When SrGaTaO5 (C2/c) is calculated with Boltzmann equation in r²SCAN, the fraction of the phonon thermal conductivity carried by interband tunneling at 300 K (r2SCAN BTE) is 10.30 %, the lattice thermal conductivity anisotropy κ_max/κ_min at 300 K (r2SCAN) is 1.77, the κ_lat along the lowest-conductivity axis (T = 300 K, r²SCAN) is 3.13 W/m-K, the r2SCAN average phonon linewidth-to-frequency ratio at 300 K is 2.6 % and the orientation-averaged phonon thermal conductivity at 300 K from r²SCAN Boltzmann transport calculations is 4.16 W/m-K. We ran Boltzmann equation in r²SCAN on h-YInO₃ and found that its fraction of the phonon thermal conductivity carried by interband tunneling at 300 K (r2SCAN BTE) is 4.37 %, its lattice thermal conductivity anisotropy ratio κ_max/κ_min at 300 K (BTE, r2SCAN) is 1.10, its worst-direction phonon thermal conductivity k_ph at 300 K (Boltzmann transport, r2SCAN) is 12.12 W/m-K, its r2SCAN average phonon linewidth-to-frequency ratio at 300 K is 1.8 % and its orientation-averaged phonon thermal conductivity at 300 K from r²SCAN Boltzmann transport calculations is 12.52 W/m-K. We ran Boltzmann equation in r²SCAN on orthorhombic CaHfO₃ (Cmcm, no. 63) and found that its fraction of the phonon thermal conductivity carried by interband tunneling at 300 K (r2SCAN BTE) is 4.10 %, its lattice thermal conductivity anisotropy ratio κ_max/κ_min at 300 K (BTE, r2SCAN) is 3.10, its worst-direction phonon thermal conductivity k_ph at 300 K (Boltzmann transport, r2SCAN) is 4.45 W/m-K, its r2SCAN average phonon linewidth-to-frequency ratio at 300 K is 2.3 % and its avg. lattice thermal conductivity (LTC) at 300 K with the r2SCAN meta-GGA is 8.57 W/m-K. When orthorhombic YScO₃ (Ibca, no. 73) is calculated with Boltzmann equation in r²SCAN, the fraction of the phonon thermal conductivity carried by interband tunneling at 300 K (r2SCAN BTE) is 10.00 %, the lattice thermal conductivity anisotropy ratio κ_max/κ_min at 300 K (BTE, r2SCAN) is 1.11, the worst-direction phonon thermal conductivity k_ph at 300 K (Boltzmann transport, r2SCAN) is 6.92 W/m-K, the r2SCAN Boltzmann-equation mean phonon linewidth relative to frequency at 300 K is 1.90 %, the orientation-averaged phonon thermal conductivity at 300 K from r²SCAN Boltzmann transport calculations is 7.44 W/m-K and the isotropically averaged lattice contribution to the thermal conductivity for a crystallite size of 20 nm at 300 K (DFT, r2SCAN) is 2.9 W/m-K. As measured, YScO3 (cubic sesquioxide, Ia-3) has a thermal conductivity of 4.1 W/(m K) (single crystal, undoped). We ran Boltzmann equation in r²SCAN+rVV10 on Cu2InAlTe4 (I-4) and found that its fraction of the phonon thermal conductivity carried by interband tunneling at 300 K (r2SCAN BTE) is 0.89 %, its lattice thermal conductivity anisotropy ratio κ_max/κ_min at 300 K (BTE, r2SCAN) is 1.08, its worst-direction phonon thermal conductivity k_ph at 300 K (Boltzmann transport, r2SCAN) is 7.85 W/m-K, its r2SCAN Boltzmann-equation mean phonon linewidth relative to frequency at 300 K is 1.18 % and its average lattice thermal conductivity at 300 K (r2SCAN+rVV10) is 8.3 W/m-K. We ran Boltzmann equation in r²SCAN on cubic Rb₆MgCl₈ (Fm3̄m, no. 225) and found that its fraction of the phonon thermal conductivity carried by interband tunneling at 300 K (r2SCAN BTE) is 17.88 %, its lattice thermal conductivity anisotropy ratio κ_max/κ_min at 300 K (BTE, r2SCAN) is 1.00, its worst-direction phonon thermal conductivity k_ph at 300 K (Boltzmann transport, r2SCAN) is 0.90 W/m-K, its r2SCAN Boltzmann-equation mean phonon linewidth relative to frequency at 300 K is 7.15 % and its avg. lattice thermal conductivity (LTC) at 300 K with the r2SCAN meta-GGA is 0.90 W/m-K. When ZrTiS6 (Pm) is calculated with Boltzmann equation in r²SCAN+rVV10, the fraction of the phonon thermal conductivity carried by interband tunneling at 300 K (r2SCAN BTE) is 2.89 %, the lattice thermal conductivity anisotropy κ_max/κ_min at 300 K (dispersion-corrected r2SCAN) is 7.8, the worst-direction phonon thermal conductivity k_ph at 300 K (Boltzmann transport, r2SCAN) is 1.43 W/m-K, the mean relative phonon linewidth at 300 K (dispersion-corrected r2SCAN) is 2.7 % and the orientation-averaged phonon thermal conductivity at 300 K from r²SCAN Boltzmann transport calculations is 6.38 W/m-K. We ran Boltzmann equation in r²SCAN on chalcopyrite MgSiP2 (I-42d) and found that its fraction of the phonon thermal conductivity carried by interband tunneling at 300 K (r2SCAN BTE) is 0.86 %, its lattice thermal conductivity anisotropy ratio κ_max/κ_min at 300 K (BTE, r2SCAN) is 1.02, its worst-direction phonon thermal conductivity k_ph at 300 K (Boltzmann transport, r2SCAN) is 26.02 W/m-K, its r2SCAN Boltzmann-equation mean phonon linewidth relative to frequency at 300 K is 0.58 % and its avg. lattice thermal conductivity (LTC) at 300 K with the r2SCAN meta-GGA is 26.4 W/m-K. When monoclinic LiCrBr₄ (P2/m, no. 10) is calculated with Boltzmann equation in r²SCAN+rVV10, the fraction of the phonon thermal conductivity carried by interband tunneling at 300 K (r2SCAN BTE) is 3.68 % and the r2SCAN Boltzmann-equation mean phonon linewidth relative to frequency at 300 K is 4.54 %.